With SevenNet-0 (machine-learned potential), we obtain for CsRbZrCl₆ in F4̄3m a conventional cell volume (36 atoms) of 1196 Å³.